Calculated properties

According to r2SCAN + SOC, Rb$_4$HCl$_2$F [P2/m] has a spin-orbit-induced spin splitting in the valence band of 0.00 meV, a valence-band spin-splitting strength α$_v$ of 0.00 eV Å, a spin-splitting energy ΔE (CB) of 0.00 meV and a SOC-induced spin-splitting parameter α (conduction band) of 0.00 eV Å.
At the DFT-PBEsol level, K$_6$O$_2$S [P$\bar{3}$1m] shows a volume of 30.0 Å^3/atom.
At the rSCAN level, a neutral S vacancy in Pb2Sn2SSe3 [R-3m] (32-atom cell, from the pure elements) (remark: doubtful: it includes the strain energy of another functional's geometry) shows a defect formation enthalpy ΔH$_f$ of 2.48 eV.
At the r2SCAN+rVV10 level, InPdF$_6$ [C2/m] shows a formation energy of -2.03 eV/atom.
According to HSE12s, C$_4$N$_5$S$_3$ [P$\bar{1}$] (at 2 GPa) has a theoretical VBM–CBM gap of 0.00 eV.
At the DFT-r2SCAN level, a defect pair of P on the Si site and B on the C site (PSi–BC) in zinc blende carborundum shows an association energy for B$_{C}^{0}$ + P$_{Si}^{+1}$ → (B$_{C}$-P$_{Si}$)$^{+1}$ (isolated defects minus complex) of 0.77 eV and an association energy for B$_{C}^{-1}$ + P$_{Si}^{+1}$ → (B$_{C}$-P$_{Si}$)$^{0}$ (isolated defects minus complex) of 1.21 eV.
At the r2SCAN+U level, AgNiO$_4$ [P$\bar{1}$] shows a net magnetization of 0.00 Bohr magnetons per atom.
At the DFT-r2SCAN level, ZnAuCu$_{14}$ [Amm2] shows a mean net atomic charge of Cu from Bader analysis of 0.02 e, a mean net atomic charge of Au from Bader analysis of -0.65 e and a mean net atomic charge of Zn from Bader analysis of 0.35 e.
According to DFT-r2SCAN, CuFe$_2$Hf$_3$ [P4/mmm] has a formation energy of -0.13 eV/atom.
At the DFT-r2SCAN level, InNi$_2$Ba$_6$ [Immm] shows a NN Ni–Ni separation of 2.28 angstrom, a nearest-neighbour bond length d(Ba–Ni) of 3.14 angstrom and a nearest-neighbour bond length d(Ba–In) of 3.46 angstrom.
At the r2SCAN+rVV10 level, InSiTe [R-3m] shows an average volume of indium atoms by Bader partitioning of 24.2 Å^3, an average volume of silicon atoms by Bader partitioning of 24.4 Å^3 and an average volume of tellurium atoms by Bader partitioning of 40.8 Å^3.
At the DFT-HSE06 level, neodymium orthotantalate [C2/c] (remark: 4f levels left out) shows a theoretical direct gap E$_g$^dir of 5.83 eV.
According to DFT-r2SCAN, SnCd$_3$Te$_4$ [Pm$\bar{3}$m] has a ρ$_{calc}$ of 6.927 g/cc, an avg. NN distance r$_{NN}$ of 3.071 angstrom, a lattice parameter a of 6.141 angstrom, an average distance d$_{avg}$ from Sn to the 6 nearest atoms of 3.071 angstrom and an average distance d$_{avg}$ from Cd to the 6 nearest atoms of 3.071 angstrom.
At the r2SCAN+U level, Co$_3$O$_2$F$_4$ [P2$_1$/c] shows an elastic constant C$_{46}$ of -2.1 GPa.
According to SCAN, InCuPd$_2$ [P4/mmm] has a volume of 15.1 Å^3/atom.
At the rVV10 level, WSSe [C2/m] shows a DOS within ~0.2 eV of E$_F$ of 0.377 states/eV per atom.
According to DFT-r2SCAN, NiAuZn [Cm] has a shear modulus of elasticity of 50.4 GPa, an E of 137 GPa, a Poisson's ratio (μ) of 0.36, a ρ$_{calc}$ of 12.9 g/cc, a bulk modulus under hydrostatic loading of 157 GPa and a universal anisotropy index A^U of 0.81.
According to r2SCAN+rVV10, Ba$_6$P$_3$ICl$_2$ [C2/m] has an energy above the convex hull of 17 meV atom⁻¹, a cohesion energy of 4.22 eV/atom, a ρ$_{calc}$ of 4.20 g/cc and a ΔH$_f$ (incl. SOC) of -1.882 eV/atom.
At the DFT-r2SCAN level, TiPd3 [Pmmn] shows a DOS within ~0.2 eV of E$_F$ of 0.482 states/eV per atom.
At the DFT-r2SCAN level, Ru$_3$HoB$_2$ [P6/mmm] shows an ε″ (interband, 3 eV) of 15 and an ε″ (interband, 5 eV) of 8.1.
At the r2SCAN+U level, the (1 0 0) facet of iron(III) molybdate [Pbcn] (outermost layer O, subsurface O and MoO) shows a γ$_{surf}$ of 0.33 J m⁻².
At the r2SCAN+rVV10 level, a BiOBr (001)/cubic GeTe (100) stack shows a work per unit area to separate the interface into two free surfaces of 0.26 J m⁻² and a minimum distance across the interface d$_{min}$ of 3.61 angstrom.
According to DFT-r2SCAN, Ru$_2$Ba$_2$As$_2$N [C2/m] has a Ba 5p electron count per atom (filled states) of 6.0, an E$_F$-referenced center of mass of the occupied Ba 5p partial DOS of -13.77 eV, a Ru 4d electron count per atom (filled states) of 7.2, an E$_F$-referenced center of mass of the occupied Ru 4d partial DOS of -2.95 eV, an As 4s electron count per atom (filled states) of 1.7 and an E$_F$-referenced center of mass of the occupied As 4s partial DOS of -11.44 eV.
At the r2SCAN + SOC level, p-type conduction in GaBaGeH [P3m1] (remark: The undoped crystal's own electrons and holes change the coefficient by 10 μV/K or more up to 10¹⁸ per cm³ at 600 K and up to 10¹⁹ at 900 K, and the second set's often at heavier doping and lower temperature too. Those values, of which some even have their sign reversed, hang on the gap, and on giving electrons and holes the same relaxation time. r2SCAN usually makes a gap too narrow. HSE06 gives these bands a gap of 0.81 eV) shows a (PF/τ)_max (300 K, abs(S) ≥ 100 μV/K) of 5.5 ×10¹⁰ W/(m K² s) and a (PF/τ)_max (600 K, abs(S) ≥ 100 μV/K) of 32 ×10¹⁰ W/(m K² s).
According to r2SCAN+rVV10, Ba4NiRhZn2 [P-6m2] has a bulk modulus B$_0$ of 21 GPa.
According to rVV10, a sheet of IrSnS4 [C2/m] (2 layers) has a WF of 6.31 eV.
At the DFT-r2SCAN level, AgYF$_4$ [I4$_1$md] shows an energy above the convex hull of 135 meV atom⁻¹, a cohesion energy of 5.00 eV/atom and a ρ$_{calc}$ of 4.43 g/cc.
At the DFT-HSE06 level, Sr3Bi2O [Cmcm] shows a theoretical electronic band gap E$_g$ with SOC included of 0.00 eV.
At the r2SCAN+D3(BJ) level, GaIn$_3$Se$_4$ [P3m1] shows a lattice parameter a of 3.951 angstrom, a c lattice constant of 16.72 angstrom, a ρ$_{calc}$ of 5.363 g/cc and an avg. NN distance r$_{NN}$ of 2.600 angstrom.
According to r2SCAN+rVV10, barium tin tetrafluoride [P4/nmm] has an energy cost of exfoliation per unit area (ΔE$_{exf}$) of 19.9 meV/Å², an exfoliation energy E$_{exf}$ of 31 meV atom⁻¹ and a monolayer ionization energy of 5.95 eV.
According to r2SCAN with HSE06 band edges, interstitial S (S$_{i}$) in strontium thioaluminate [Fddd] has a ZPL energy for electron capture by the -1 charge state of 2.64 eV, a lattice reorganization energy λ (e⁻ capture, initial q = -1) of 0.80 eV, a mean phonon energy E$_{ph}$ for capture of an electron by the -1 charge state of 32 meV, a lower bound on the Huang–Rhys factor S for electron capture in charge state -1 of 25.5, a classical barrier height E$_b$ for radiationless electron capture at defect charge -1 of 1.05 eV and a luminescence peak if a centre of charge -1 captures an electron radiatively of 1.84 eV.
According to r2SCAN+rVV10, C11H14N3O5P [P-1] has an energy above the convex hull of 332 meV atom⁻¹, a cohesion energy of 4.73 eV/atom and a ρ$_{calc}$ of 1.55 g/cc.